Simulation summary

MgAgAs-type ScAuSn by AM05 => cell volume V 264.3 Å³, number of formula units Z 4
NiGeC (#216) by PBE => unit cell volume 144.6 Å³, number of atoms in the cell 12
Si7Ge (P-43m) by GFN1-xTB (tight binding) => conventional cell volume 178.3 Å³, number of atoms in the cell 8
Sm2Mn2Co15 (R-3m) by r²SCAN => unit cell volume (hexagonal axes, 57 atoms) 743.9 Å³
ErPt2 (Fd-3m) by PBE => cell volume 449.0 Å³, number of formula units Z 8
HgTe (#136) by r2SCAN+rVV10 => conventional cell volume 293.6 Å³, number of atoms in the cell 8, volume per atom 36.70 Å³
Rh2Sb3P3 (#148) by r²SCAN => unit cell volume (hexagonal axes) 986.4 Å³, number of formula units Z 6
AgAl (R-3m) by EAM (force field) => cell volume (hexagonal axes, 12 atoms) 200.6 Å³
RaSrS2 (#166) by PBEsol => volume of the unit cell (hexagonal axes, Z = 3) 365.9 Å³
Ti3B4 (#71) by PBEsol => unit cell volume 133.1 Å³, number of formula units Z 2
GaOCl (#29) by r2SCAN+rVV10 => volume of the conventional unit cell (12 atoms) 234.1 Å³
HfSn3S4Se2Te2 (#8) by r2SCAN+D3(BJ) => conventional cell volume (24 atoms) 632.5 Å³, volume per atom 26.36 Å³
CrMo3O12 (#6) by rev-vdW-DF2 => conventional cell volume (Z = 1) 200.1 Å³, volume per atom 12.51 Å³
Al2O3 (P-31c) by r²SCAN => cell volume V 179.0 Å³, number of atoms in the cell 20, volume per atom 8.950 Å³
InAlO3 (#161) by MACE-MPA-0 (machine-learned potential) => cell volume V (hexagonal axes, Z = 6) 316.6 Å³
SOF2 (#8) by r2SCAN+rVV10 => cell volume V (Z = 2) 127.6 Å³